Simulation summary

We ran PBEsol on CsKS (No. 131) and found that its unit cell volume (Z = 2) is 229.9 Å³.

We ran PET-OMat-S (machine-learned potential) on BaSrPbS4 (P21/m) and found that its volume of the unit cell is 426.8 Å³ and its number of formula units Z is 2.

We ran r²SCAN on FeAl2 (Fmmm) (remark: doubtful) and found that its conventional cell volume (Z = 8) is 367.5 Å³.

We ran r2SCAN+SOC on Ga2SnTe (No. 122) and found that its volume of the conventional unit cell (Z = 4) is 479.5 Å³.

We ran HSEsol on In32S31Sb2Te15 (No. 1) and found that its conventional cell volume is 2489 Å³ and its number of formula units Z is 1.

When BaGaGeSr (No. 38) is calculated with r²SCAN, the cell volume (8 atoms) is 259.9 Å³ and the volume per atom is 32.49 Å³.

We ran PBEsol on CuTi2 (No. 227) and found that its unit cell volume is 1438 Å³ and its number of atoms in the cell is 96.

When Fe4Sb2Si (No. 140) is calculated with r²SCAN, the conventional cell volume (28 atoms) is 429.0 Å³.